[r2SCAN+rVV10] Rb2I6BrCl (P1, no. 1): unit cell volume (10 atoms) = 413.9 Å³, volume per atom = 41.39 Å³
[DFT-r2SCAN] Sc2NbN3 (I4/mmm, no. 139): cell volume V = 132.0 Å³, number of atoms in the cell = 12
[r2SCAN+U] MoO(AsO4) (Pnma, no. 62): unit cell volume = 390.9 Å³, number of atoms in the cell = 28, volume per atom = 13.96 Å³
[DFT-r2SCAN] Ta3Co2Au2 (I4/mmm, no. 139): cell volume V (14 atoms) = 220.6 Å³
[r2SCAN+rVV10] ScCr2VS6 (R-3, no. 148): conventional cell volume (hexagonal axes) = 550.2 Å³, number of atoms in the cell = 30, volume per atom = 18.34 Å³
[DFT-PBEsol] NbW2Mo8 (C2/m): cell volume (Z = 2) = 342.4 Å³
[MS0] Cu2Ge (Fm-3m): unit-cell volume = 173.2 Å³, number of atoms in the cell = 12
[DFT-PBE] Cs2Li2ZrTe4 (P42/mcm, no. 132): unit cell volume = 709.6 Å³, number of atoms in the cell = 18, volume per atom = 39.42 Å³
[DFT (LDA)] SnHgSTe (Pmn21, no. 31): volume of the conventional unit cell = 225.5 Å³, number of formula units Z = 2, volume per atom = 28.19 Å³
[r2SCAN+U] zinc orthovanadate (C2/m, no. 12): volume of the conventional unit cell (Z = 2) = 285.0 Å³
[DFT-PBEsol] Ir3Si (I4/mcm): cell volume V = 217.4 Å³, number of atoms in the cell = 16, volume per atom = 13.59 Å³
[DFT-r2SCAN] Na10TaGaP6 (Cm, no. 8): unit cell volume (36 atoms) = 835.2 Å³